Computed values

Calculations on the 197Au Mössbauer resonance in cubic MgHfAgAu in F-43m with DFT-r2SCAN yield an electric quadrupole splitting at the gold nucleus of 0.00 mm/s.